Nb5Mn3 (space group P4/mmm)
functional: r²SCAN
atomization energy per atom: 5.17 eV atom⁻¹
D(E_F): 0.46 per eV per atom
γ_band: 8.64 mJ/(mol K²)
density ρ: 8.57 g/cm3

Pd₉AuIn₂ (space group P4/mmm)
functional: r²SCAN
ΔE_hull: 21 meV/atom
atomization energy per atom: 4.10 eV atom⁻¹
D(E_F): 0.75 per eV per atom
γ_band: 21.2 mJ/(mol K²)
density ρ: 12.12 g/cm3
formation energy E_f calculated with spin–orbit coupling (SOC): -0.344 eV atom⁻¹